First-principles data

| formula | symmetry | system | method | remark | result |
|---|---|---|---|---|---|
| stannite copper zinc silicon sulfide | I-42m | Al incorporated on the Zn sublattice | r²SCAN with HSE06 band edges | - | transition level above valence band (+1/0) 2.29 eV; transition level below conduction band (+1/0) 0.25 eV; transition level above valence band (0/-1) 2.42 eV; transition level below conduction band (0/-1) 0.12 eV |
| Rb2Na3InBr6 | C2/m | - | r²SCAN+rVV10 shifted to the HSE06 gap | - | refractive index at 589 nm (along b) 1.84; refractive index at 589 nm (at 50° from c) 1.84; refractive index at 589 nm (at 34° from a) 1.87 |
| C8H16CuF6N4O4 | C2/c | - | r²SCAN+rVV10 | - | mean Bader basin volume (N) 11.8 Å³; mean Bader basin volume (H) 4.6 Å³; mean Bader basin volume (Cu) 10.1 Å³; mean Bader basin volume (C) 5.7 Å³; mean Bader basin volume (O) 16.5 Å³; mean Bader basin volume (F) 14.5 Å³ |
| CuCrHfS<sub>4</sub> | Imma | at 300 K | r2SCAN meta-GGA | - | median free path (heat carriers) 130 nm; median speed (heat carriers) 2.5 km/s; median lifetime (heat carriers) 48 ps |
| orthorhombic lutetium tungstate | - | - | r2SCAN meta-GGA | - | mean on site force constant (Lu) 237 N/m; mean on site force constant (W) 1102 N/m; mean on site force constant (O) 286 N/m |
| 8H-barium manganite | P6<sub>3</sub>/mmc | at 600 K | r²SCAN+U | - | frequency below which heat is carried in 100 nm grains (50%) 84 cm-1; frequency below which heat is carried in 100 nm grains (90%) 375 cm-1 |
| Cu2MgSiS4 | I-42m | electrons | HSE06 + SOC | - | highest power factor over relaxation time (300 K) 14 ×10¹⁰ W/(m K² s); highest power factor over relaxation time (600 K) 43 ×10¹⁰ W/(m K² s); highest power factor over relaxation time (900 K) 73 ×10¹⁰ W/(m K² s) |
| chalcopyrite silver indium sulfide | - | vanadium incorporated on the Ag sublattice, 1 in 8 | DFT-LDA | doubtful: the moment doesn't fit the electron count, so bands are partly filled on this k-mesh | net spin moment of the cell 3.185 μB; largest spin moment on one atom 2.994 μB |
| Cs<sub>3</sub>Nb<sub>2</sub>AsSe<sub>11</sub> | Cc | - | HSE06 hybrid DFT | - | theoretical band gap 1.94 eV |
| ZrSn<sub>2</sub>S<sub>6</sub> | P-31m | P-31m order with 33% unlike pairs | HSE06+D3 | - | theoretical band gap 1.51 eV |
| NaGaAlSnAs<sub>3</sub> | R3m | - | r2SCAN meta-GGA | - | volume 25.9 Å³/atom |
| (NH<sub>4</sub>)<sub>2</sub>C<sub>4</sub>O<sub>4</sub> (ammonium squarate) | C2/m | - | r²SCAN+rVV10 shifted to the HSE06 gap | - | onset of direct absorption at 1 per μm 5.27 eV; theoretical onset above band gap 0.90 eV; onset of direct absorption at 10 per μm 5.52 eV; direct absorption at 589 nm 0.00 per μm; efficiency of an ideal solar cell 0.5 μm thick by direct absorption 0.0 % |
| Hf<sub>2</sub>IrAl<sub>3</sub> | R-3m | neutral Hf antisite on the Ir site, 24-atom cell | HSE06 hybrid DFT | - | density of states within about 0.4 eV of the Fermi level 0.512 states/eV per atom |
| Ba<sub>2</sub>Ag<sub>5</sub>SbSe<sub>5</sub>S | Cm | - | SevenNet-0 (machine-learned potential) | - | energy of formation -0.71 eV/atom |
| CrMoO<sub>4</sub>F | P4/nmm | - | r²SCAN+U | has imaginary modes; without LO-TO splitting | top optical phonon 974 cm-1 |
| Cs<sub>2</sub>HgTe | Fm-3m | - | HSE06 hybrid DFT | - | energy of formation -0.85 eV/atom |
| Sc2TiO5 | Cmc21 | - | r2SCAN meta-GGA | - | density 3.62 g/cm³; cohesive energy 7.03 eV/atom |
| V2FeIr9 | P4/mmm | - | r²SCAN + SOC | - | magnetic anisotropy constant 1.20 MJ/m³; magnetic anisotropy energy 1.2 meV per magnetic atom |
| PbCmV<sub>2</sub>O<sub>8</sub> | I-4m2 | - | r2SCAN meta-GGA | - | net moment 6.11 μB per formula unit; magnetisation 0.42 T; spin polarisation at Fermi level -26 % |
| Mo<sub>8</sub>O<sub>21</sub> | C2 | - | r²SCAN+U | - | density 4.34 g/cm³ |
| TiTa<sub>5</sub>C<sub>5</sub> | C2/m | anion: C | r2SCAN meta-GGA | - | energy of hydrolysis to CH4 -1.82 eV per H₂O |
| Mg2IrTcO6 | R3 | - | r2SCAN meta-GGA | the magnetic order is undecided | largest atomic moment 1.29 μB; magnetisation 0.22 T; size of the spin polarisation at Fermi level 100 %; lead of parallel spins over the best other order 3 meV per magnetic atom |
| K<sub>2</sub>VS<sub>3</sub> | P-1 | - | r²SCAN+rVV10 | - | electron density of states mass 3.5 m_e; effective density of conduction states at 300 K 1.6e+20 per cm³; distance to the next conduction band 0.34 eV; hole mass 6.4 m_e; hole density of states mass 9.1 m_e; effective density of valence states at 300 K 6.9e+20 per cm³ |
| AgAlSiSe<sub>4</sub> | I-4 | free holes | r²SCAN + SOC | - | highest power factor over relaxation time (300 K) 18 ×10¹⁰ W/(m K² s); highest power factor over relaxation time (600 K) 36 ×10¹⁰ W/(m K² s); highest power factor over relaxation time (900 K) 44 ×10¹⁰ W/(m K² s) |
| Li<sub>3</sub>AlN<sub>2</sub> (lithium aluminum nitride) | Ia-3 | N antisite on the Al site | r²SCAN with HSE06 band edges | - | transition level above valence band (-2/-3) 3.54 eV; transition level below conduction band (-2/-3) 0.61 eV |
| PtGe<sub>2</sub> (platinum digermanide) | Fm-3m | (311) slab, 9.0 Å film | HSE06 hybrid DFT | - | work function 4.82 eV |
| TiSnO<sub>4</sub> | I4<sub>1</sub>/amd | on the lattice of HfSnO4 | DFT (PBEsol) | - | lowest optical phonon at the zone centre (negative if imaginary) -126.8 cm⁻¹ |
| BaMg<sub>3</sub>Rh<sub>2</sub> | P6/mmm | - | r2SCAN meta-GGA | - | field gradient Vzz (Ba) 30.5 ×10²¹ V/m²; field gradient's asymmetry (Ba) 0.00; quadrupole coupling size (Ba) 174 MHz; highest NQR line (Ba) 87.2 MHz; field gradient Vzz (Mg) 2.23 ×10²¹ V/m²; field gradient's asymmetry (Mg) 0.25 |
| CsMnInCl<sub>6</sub> | P312 | - | r²SCAN+U+rVV10 | - | nearest neighbours (In–Cl) 2.53 Å; nearest neighbours (Mn–Cl) 2.54 Å; nearest neighbours (Cs–Cl) 3.42 Å |
| KSnSb | P6<sub>3</sub>mc | temperature: 600, bands: hse06, carriers: electrons, doping: 19 | perturbation theory (r²SCAN) | - | electronic permittivity, as AMSET was given it 10.0 |
| tetragonal silicon disulfide | - | - | r2SCAN meta-GGA | - | bulk modulus 30 GPa |
| Hf<sub>4</sub>ZnSnC<sub>2</sub> | P-6m2 | - | r2SCAN meta-GGA | - | states at the Fermi level per eV per atom of its element (Hf 5d) 0.45; states at the Fermi level per eV per atom of its element (Zn 3d) 0.011; states at the Fermi level per eV per atom of its element (Sn 5s) 0.011; states at the Fermi level per eV per atom of its element (Sn 5p) 0.085; states at the Fermi level per eV per atom of its element (C 2p) 0.057 |